Calculated properties

## PbGe3O8 [P-3m1, No. 164]
r²SCAN results
net magnetisation: 0.00 μB per formula unit

## calcium copper silicide (CaCu2Si2) [I4/mmm, No. 139]
r2SCAN+rVV10 results
net moment: 0.00 μB/formula unit

## Mg3BiSb [P3m1]
r²SCAN results
total spin moment: 0.00 μB/formula unit

## CsCl-type ZrCu
r²SCAN results
magnetic moment: 0.8 μB per formula unit

## LaTiS3 [Pnma]
r²SCAN results
magnetic moment: 0.00 μB/formula unit

## manganese cobalt germanide (MnCoGe) [P-62m, No. 189]
DFT-LDA results
total spin moment: 3.62 μB/formula unit

## uranium bismuth telluride (UBiTe) [P4/nmm, No. 129]
PBEsol+SOC results
magnetic moment: 2.21 μB/formula unit

## monoclinic ZnAs2
r²SCAN results
magnetic moment per formula unit: 0.00 μB

## U3RuRh2Sn3 [P-6]
r²SCAN results
remark: another spin order may be lower
total spin moment: 6.41 μB/formula unit

## cubic CsSrCl3 [Pm-3m]
r2SCAN+rVV10 results
magnetic moment: 0.00 μB/formula unit

## chromium titanium oxide (Cr2TiO8) [C2/m, No. 12]
r2SCAN+U results
net magnetic moment: 0.00 μB per formula unit

## Al-Mo-Co compound AlMoCo10 [R-3, No. 148]
GGA-PBEsol results
remark: another spin order may be lower
total magnetic moment: 10.80 μB per formula unit